{"compound": "YbBiO4", "space_group": "P2/c", "method": "r2SCAN meta-GGA", "maximum integrated spin magnetization within an atomic sphere [Bohr magnetons]": 0.93}
{"compound": "trigonal OsRhSrO6", "space_group": "P312", "method": "r2SCAN meta-GGA", "maximum integrated spin magnetization within an atomic sphere [Bohr magnetons]": 0.48}
{"compound": "tetragonal Ag2GdSi2", "space_group": "I4/mmm", "method": "r2SCAN meta-GGA", "maximum integrated spin magnetization within an atomic sphere [Bohr magnetons]": 7.10}
{"compound": "tetragonal U2LiKS5", "space_group": "I4/mcm", "method": "r2SCAN meta-GGA", "maximum integrated spin magnetization within an atomic sphere [Bohr magnetons]": 1.86, "total energy of the lowest non-AM ordering minus that of the lowest AM ordering [meV per magnetic atom]": -7.3}
{"compound": "hexagonal Ni4CeB", "space_group": "P6/mmm", "method": "r2SCAN meta-GGA", "maximum integrated spin magnetization within an atomic sphere [Bohr magnetons]": 0.36}
{"compound": "Sr4RuO6", "space_group": "R-3c", "method": "r2SCAN meta-GGA", "maximum integrated spin magnetization within an atomic sphere [Bohr magnetons]": 1.17, "average spin splitting in the highest 1 eV of occupied states [eV]": 0.000, "average spin splitting in the lowest 1 eV of unoccupied states [eV]": 0.002, "total energy of the lowest non-AM ordering minus that of the lowest AM ordering [meV per magnetic atom]": 1.8}
{"compound": "monoclinic Fe4La2Sb5", "space_group": "Cm", "method": "r2SCAN meta-GGA", "maximum integrated spin magnetization within an atomic sphere [Bohr magnetons]": 2.88}
{"compound": "monoclinic PtAc3O6", "space_group": "P2/m", "method": "r2SCAN meta-GGA", "maximum integrated spin magnetization within an atomic sphere [Bohr magnetons]": 0.41}